Simulation summary

crystal  symmetry  functional  result
ZnTiMg  No. 129  DFT-r2SCAN  volume of the unit cell 104.9 Å³; number of atoms in the cell 6
InBP2  No. 156  PET-OMat-S (machine-learned potential)  unit-cell volume (Z = 2) 144.9 Å³
Ge3Si2C3  Pm  DFT-PBEsol  volume of the conventional unit cell 109.9 Å³; number of formula units Z 1
LiCa3OsO6  R-3c  BEEF-vdW  cell volume V (hexagonal axes) 831.6 Å³; number of formula units Z 6
CoNi2CsO6  No. 63  r2SCAN+U  unit cell volume 571.2 Å³; number of formula units Z 4
Mg2YSi2  No. 123  DFT-r2SCAN  volume of the conventional unit cell 100.8 Å³; number of atoms in the cell 5
InCu2Sn3  No. 187  PET-OMat-S (machine-learned potential)  cell volume (6 atoms) 133.5 Å³
stannite-type SnCdCu2Se4  -  SOGGA  unit cell volume 380.4 Å³; number of formula units Z 2
YCuTe2  P2/m  DFT-r2SCAN  cell volume 224.3 Å³; number of atoms in the cell 8
SrMgCl4  P4/mmm  PET-MAD-S 1.6 (machine-learned potential)  volume of the unit cell 148.3 Å³; number of formula units Z 1
Al2Ir  No. 71  DFT-PBEsol  cell volume V 83.84 Å³; number of formula units Z 2
Ag5Pd6Sb  No. 71  DFT-r2SCAN  cell volume V (24 atoms) 393.4 Å³